Crystal, Space group, Method, Result
Nb3NaSe6, "P6322, hexagonal", r²SCAN+rVV10, volume of the unit cell 472.4 Å³; number of atoms in the cell 20
K2PbBr4, C2/m, DFT (r2SCAN), cell volume V 505.6 Å³; number of formula units Z 2
AuAgZn2, Fm-3m, PET-MAD-S 1.6 (machine-learned potential), volume of the unit cell (16 atoms) 248.9 Å³
SnTi5, "Cmmm, orthorhombic", DFT-LDA, volume of the conventional unit cell 200.4 Å³; number of formula units Z 2
Sn6CuLa2, "Amm2, orthorhombic", r²SCAN+SOC, conventional cell volume 486.8 Å³; number of atoms in the cell 18
AgLuO2, R-3m, DFT (PBE), "unit-cell volume (hexagonal axes, Z = 3) 170.9 Å³; volume per atom 14.24 Å³"
PbSrP2Se6, "Pc, monoclinic", r²SCAN+rVV10, volume of the conventional unit cell (Z = 2) 527.2 Å³; volume per atom 26.36 Å³
SnSrF6, "P312, trigonal", DFT (r2SCAN), volume of the unit cell (8 atoms) 136.8 Å³; volume per atom 17.10 Å³
Ca16NaCs15I16Br32, "Fmm2, orthorhombic", r²SCAN0, unit cell volume 12570 Å³; number of formula units Z 4
HfSn2S3Se3, "P3m1, trigonal", DFT-LDA, cell volume V 206.6 Å³; number of formula units Z 1
GaNaK2H6, "Fm-3m, cubic", DFT (r2SCAN), unit cell volume (40 atoms) 522.0 Å³; volume per atom 13.05 Å³
PbAg3Ba, "I4mm, tetragonal", PET-OMAD-S (machine-learned potential), volume of the conventional unit cell 261.3 Å³; number of formula units Z 2; volume per atom 26.13 Å³
ZnTe, -, DFT (PBE), cell volume V 236.4 Å³; number of formula units Z 4
Cr27KS42, "P-3, trigonal", DFT (r2SCAN), conventional cell volume 1378 Å³; number of formula units Z 1
Mo2VNb, "Fm-3m, cubic", hybrid DFT (HSE06), unit cell volume (16 atoms) 244.0 Å³
WNb, "Cmmm, orthorhombic", DFT-LDA, volume of the unit cell 64.63 Å³; number of formula units Z 2
Zn3MgSe2Te2, "Amm2, orthorhombic", DFT (r2SCAN), conventional cell volume (16 atoms) 425.8 Å³
Sn3S2Se4, "P3m1, trigonal", HSE06+D3(BJ), unit cell volume (9 atoms) 212.8 Å³
ZnCdMg4S6, "P2/m, monoclinic", PET-MAD-S 1.6 (machine-learned potential), cell volume V 214.7 Å³; number of formula units Z 1
Co7Cu, Fm-3m, DFT-LDA, unit-cell volume 324.4 Å³; number of formula units Z 4
Ni2CuAuSe8, C2/m, r²SCAN+rVV10, cell volume (24 atoms) 480.1 Å³; volume per atom 20.00 Å³
BiCd2Ba4AsSb2, "Pm, monoclinic", DFT (PBEsol), conventional cell volume 352.3 Å³; number of atoms in the cell 10; volume per atom 35.23 Å³
FeAl4(PO4)5, P-1, r²SCAN+rVV10, volume of the unit cell 826.8 Å³; number of formula units Z 2; volume per atom 13.78 Å³
SnSe2, "I-42d, tetragonal", DFT (PBE), unit cell volume (12 atoms) 415.2 Å³
GaBaN, "P4/nmm, tetragonal", MACE-MPA-0 (machine-learned potential), cell volume 136.3 Å³; number of atoms in the cell 6
Ga3AsP2, "Cmc21, orthorhombic", PET-OMat-S (machine-learned potential), cell volume V 523.0 Å³; number of formula units Z 4
rhombohedral CuScO2, -, PBEsol+U, cell volume (hexagonal axes) 150.2 Å³; number of atoms in the cell 12
WMnMg2N4, "Pmn21, orthorhombic", DFT (r2SCAN), volume of the conventional unit cell (Z = 2) 205.9 Å³
Ni2CuCo, "P2/m, monoclinic", EAM (force field), unit cell volume 89.38 Å³; number of formula units Z 2
ZnCaBaSe3, "Cm, monoclinic", DFT (r2SCAN), unit-cell volume 1376 Å³; number of atoms in the cell 48
Cr3Ti3GeSiSb, "P-6, hexagonal", DFT (r2SCAN), volume of the unit cell (9 atoms) 141.4 Å³
Pb4RuP4, "P1, triclinic", DFT (PBEsol), unit cell volume 215.7 Å³; number of formula units Z 1; volume per atom 23.96 Å³